{"compound": "CsBr₃", "space_group": "Pnma", "method": "DFT (r2SCAN)", "V/N [A^3/atom]": 40.4}
{"compound": "Ca₄Zn", "space_group": "I4/mmm", "method": "DFT (r2SCAN)", "T_lum (film thickness 10 nm) [%]": 62, "bandwidth of hyperbolic dispersion [eV]": 0.00, "mean imaginary part of the interband dielectric function from 800 to 2500 nm": 21}
{"compound": "Na3As-type Li₃P", "system": "Si-on-P substitution", "method": "r2SCAN with HSE06 band edges", "luminescence band width at room temperature for capture of a hole by the defect with charge -1 [eV]": 0.29}
{"compound": "Ti₅CuGa₃", "space_group": "P6₃/mcm", "method": "DFT (r2SCAN)", "n(Ti 3d) per atom summed over filled states": 2.9, "occupied Ti 3d band center relative to the Fermi level [eV]": -1.34, "n(Cu 3d) per atom summed over filled states": 9.7, "occupied Cu 3d band center relative to the Fermi level [eV]": -2.99, "n(Ga 4s) per atom summed over filled states": 1.2, "occupied Ga 4s band center relative to the Fermi level [eV]": -6.63}
{"compound": "HfZr₂IrAu₂Al₃", "space_group": "Amm2", "system": "(0 1 1) face, Au-terminated, with Zr beneath", "method": "DFT (r2SCAN)", "E_vac − EF [eV]": 4.29}
{"compound": "Ga₅As₃S₃", "space_group": "Pmm2", "method": "DFT (r2SCAN)", "bulk modulus B [GPa]": 51}
{"compound": "Ba₂SiN₂", "space_group": "Cmce", "method": "DFT (r2SCAN)", "root-mean-square displacement of barium atoms along a at 298 K [Å]": 0.110, "b-axis RMS displacement of Ba at 298 K [Å]": 0.101, "root-mean-square displacement of barium along the c axis at 298 K [Å]": 0.106, "root-mean-square displacement of silicon atoms along a at 298 K [Å]": 0.120, "b-axis RMS displacement of Si at 298 K [Å]": 0.091, "root-mean-square displacement of silicon along the c axis at 298 K [Å]": 0.101}
{"compound": "Y₂PdAl₆", "space_group": "P-3m1", "method": "DFT (r2SCAN)", "ΔHf [eV/atom]": -0.59}
{"compound": "Zr₃MoIr₂", "space_group": "Cmmm", "method": "hybrid DFT (HSE06)", "remark": "without LO-TO splitting", "ω_max(Γ) [1/cm]": 232}
{"compound": "MnNi3Ge2", "space_group": "P63/mmc", "method": "DFT (r2SCAN)", "bulk modulus B [GPa]": 150}
{"compound": "ordered Mg₀.₅Zn₀.₅Se", "space_group": "I-42d", "system": "F-on-Se substitution, optimal growth conditions for forming the defect", "method": "r2SCAN+rVV10 with HSE06 band edges", "formation energy (charge +1, Fermi level at VBM) [eV]": -0.25, "formation energy (charge 0, Fermi level at VBM) [eV]": 2.49, "formation energy (charge -1, Fermi level at VBM) [eV]": 4.33}
{"compound": "Ca2FeAgO6", "space_group": "R-3", "method": "MS-PBEl", "net magnetic moment μ [μ_B/atom]": 0.36}
{"compound": "CaZn₃Ga₂", "space_group": "Immm", "method": "DFT (r2SCAN)", "Bader partial charge averaged over Ca sites [e]": 1.34, "Bader partial charge averaged over Zn sites [e]": -0.12, "Bader partial charge averaged over Ga sites [e]": -0.49}
{"compound": "ScNbZn₁₇", "space_group": "R3m", "method": "DFT (r2SCAN)", "n(Sc 3d) per atom summed over filled states": 2.4, "occupied Sc 3d band center relative to the Fermi level [eV]": -1.72, "n(Nb 4d) per atom summed over filled states": 5.1, "occupied Nb 4d band center relative to the Fermi level [eV]": -1.93, "n(Zn 3d) per atom summed over filled states": 10, "occupied Zn 3d band center relative to the Fermi level [eV]": -8.04}
{"compound": "HfTiMnFe", "space_group": "F-43m", "method": "DFT (r2SCAN)", "saturation magnetization [T]": 0.53, "spin polarization at the Fermi level [%]": -38}
{"compound": "Al2Se5", "space_group": "I4/m", "method": "hybrid DFT (HSE06)", "computed minimum direct band gap [eV]": 2.53, "computed band gap with SOC [eV]": 2.30}